Computed values

PbFe3(PO4)(SO4)(OH)6 (space group R3m); r²SCAN+U; valence-band hole effective mass within the ab plane 6.7 m_e; m*h,∥c 20 m_e
CdSrRb₂Br₆ (space group #14); r²SCAN+rVV10; hole effective mass along the b axis 7.6 m_e; hole effective mass mh* at 15° from [100] 8.6 m_e; hole effective mass at 15° from the normal to the ab plane 9.3 m_e
Ba₅Ge₂N₆ (space group #15); r2SCAN; hole mass 11° off [101̄] 3.0 m_e; hole effective mass along the b axis 5.1 m_e; hole mass 6° off [101] 5.8 m_e
HgSr₂I₄ (space group #166); r²SCAN+rVV10; valence-band hole effective mass within the ab plane 8.9 m_e; m*h,∥c 2.0 m_e
Sc₂Cs₂Sb₂O₇ (space group #164); r2SCAN; valence-band hole effective mass within the ab plane 12 m_e; m*h,∥c 3.5 m_e
CaBa₄S₅ (space group #166); r²SCAN+rVV10; valence-band hole effective mass within the ab plane 1.6 m_e; m*h,∥c 1.8 m_e
AmFr₃Sb₂O₆ (space group #164); r2SCAN; valence-band hole effective mass within the ab plane 9.3 m_e
CdCuCsF₆ (space group #74); r2SCAN; hole effective mass along the b axis 1.3 m_e; m*h,∥c 2.8 m_e; effective mass of holes in the a direction 5.2 m_e
Pb₃O₆S (space group #63); r²SCAN+rVV10; m*h,∥c 4.1 m_e; hole effective mass along the b axis 9.4 m_e; effective mass of holes in the a direction 16 m_e
MgTeCl₆ (space group #12); r²SCAN+rVV10; hole effective mass along [101] 0.64 m_e; hole effective mass along the b axis 3.6 m_e; hole effective mass along [101̄] 11 m_e
Tl2Hg2PdCl8 (space group C2/m); r²SCAN+rVV10; hole effective mass mh* at 3° from [100] 1.3 m_e; hole effective mass along the b axis 7.9 m_e; hole effective mass at 3° from the normal to the ab plane 9.3 m_e
UPa₂LiO₈ (space group #22); r2SCAN; hole effective mass along the b axis 14 m_e; effective mass of holes in the a direction 19 m_e